DFT results

| formula | symmetry | measured | method | result |
|---|---|---|---|---|
| Ca2NiN2 | C2/m | - | hybrid DFT (HSE06) | max abs(m) in Ni atomic spheres 0.93 Bohr magnetons; max abs(m) in N atomic spheres 0.11 Bohr magnetons |
| YbLiFr₂I₆ | Fm3̄m, No. 225 | - | hybrid DFT (HSE06) | max abs(m) in Yb atomic spheres 0.96 Bohr magnetons |
| WYCa₂O₆ | P2₁/c, No. 14 | - | hybrid DFT (HSE06) | max abs(m) in W atomic spheres 0.43 Bohr magnetons |
| Nb₃ZrS₆ | P6₃22, No. 182 | - | hybrid DFT (HSE06) | max abs(m) in Zr atomic spheres 0.47 Bohr magnetons |
| TiNiTl₂O₆ | C2/m, No. 12 | - | hybrid DFT (HSE06) | max abs(m) in Ni atomic spheres 1.71 Bohr magnetons |
| Sn₂NiBa₃O₉ | P3̄m1, No. 164 | - | hybrid DFT (HSE06) | max abs(m) in Ni atomic spheres 0.67 Bohr magnetons; max abs(m) in O atomic spheres 0.10 Bohr magnetons |
| Bi6SnO12 | R-3 | - | hybrid DFT (HSE06) | max abs(m) in O atomic spheres 0.17 Bohr magnetons |
| NbMnCa₂O₆ | P2₁/m, No. 11 | - | hybrid DFT (HSE06) | max abs(m) in Mn atomic spheres 3.37 Bohr magnetons |
| Ca4Fe3CrO10 | P21/c | - | hybrid DFT (HSE06) | max abs(m) in Fe atomic spheres 3.97 Bohr magnetons; max abs(m) in Cr atomic spheres 2.33 Bohr magnetons; max abs(m) in O atomic spheres 0.18 Bohr magnetons |
| Hg₃NaCs₄F₁₂ | Im3̄m, No. 229 | - | hybrid DFT (HSE06) | max abs(m) in Hg atomic spheres 0.11 Bohr magnetons |
| PbMgNiO4 | Imma | - | hybrid DFT (HSE06) | max abs(m) in Ni atomic spheres 1.72 Bohr magnetons |
| Y2CrSbO7 | Imma | - | hybrid DFT (HSE06) | max abs(m) in Cr atomic spheres 2.50 Bohr magnetons |
| Li3Mn2O5 | P-1 | - | hybrid DFT (HSE06) | max abs(m) in Mn atomic spheres 3.28 Bohr magnetons |
| VCaBaF₆ | P3̄1c, No. 163 | - | hybrid DFT (HSE06) | max abs(m) in V atomic spheres 2.29 Bohr magnetons |
| VEu₂F₈ | P1̄, No. 2 | - | hybrid DFT (HSE06) | max abs(m) in Eu atomic spheres 6.32 Bohr magnetons; max abs(m) in V atomic spheres 1.51 Bohr magnetons |
| IrLiNa₂O₄ | P2/m, No. 10 | - | hybrid DFT (HSE06) | max abs(m) in Ir atomic spheres 0.82 Bohr magnetons; max abs(m) in O atomic spheres 0.32 Bohr magnetons |
| RuHBr₄ | C2/c, No. 15 | - | hybrid DFT (HSE06) | max abs(m) in Ru atomic spheres 0.77 Bohr magnetons |
| CeTe2Br2 | C2/m | - | hybrid DFT (HSE06) | max abs(m) in Ce atomic spheres 0.90 Bohr magnetons |
| spinel MnFe2O4 | Fd-3m | ordered moment = 4.6 μB (spinel, for Fe, 4.2 K, octahedral B site, neutron diffraction), ordered moment = 4.6 μB (spinel, for Mn, 4.2 K, tetrahedral A site, neutron diffraction) | hybrid DFT (HSE06) | max abs(m) in Fe atomic spheres 4.04 Bohr magnetons; max abs(m) in Mn atomic spheres 3.96 Bohr magnetons; max abs(m) in O atomic spheres 0.26 Bohr magnetons |